First-principles data

| Compound | Space group | Case | Theory | Remark | Surface energy [J/m²] | measured |
|---|---|---|---|---|---|---|
| AgLi₂Pd (331) | Fm-3m, no. 225 | - | r²SCAN | - | 0.93 | - |
| Ge₂Zr₃ (111) | P4/mbm, no. 127 | - | r²SCAN | - | 1.88 | - |
| Hf₃O₈Si (10-3) | C2, no. 5 | - | r²SCAN | - | 1.62 | - |
| ScPtBi | F-43m | (100) surface, ending in half a plane of Pt over ScBi | r²SCAN | - | 1.18 | - |
| MgZnSi2P4 | I-4 | (110) surface | r²SCAN | - | 0.91 | - |
| O₁₂Pb₂Si₃Te₂ (111) | P2₁3, no. 198 | - | r²SCAN | may be polar | 0.98 | - |
| SrAl₂S₄ (strontium thioaluminate) | Cccm, no. 66 | (011)-oriented surface | r2SCAN+rVV10 | - | 0.38 | - |
| MoO₆V₃ (0001) | R32, no. 155 | - | r²SCAN | - | 1.69 | - |
| TaTi₈ (110) | I4/mmm, no. 139 | 12.2 Å slab | MS-PBEl | doubtful: it includes the strain energy of another functional's geometry | 1.74 | - |
| HfNi₃O₁₄Y₄ (10-17) | R-3m, no. 166 | ISPIN = 1 | r2SCAN+U | may be polar | 1.51 | - |
| AlCo₂Ge (10-12) | P-6m2, no. 187 | - | r²SCAN | - | 1.54 | - |
| NaCl-type sodium bromide (110) | - | top layer half a layer of NaBr, then NaBr | r2SCAN+rVV10 | - | 0.35 | NaBr (Fm-3m): surface energy = 0.178 J/m² ((001) face, extrapolated to 0 K, cleavage or contact angle) |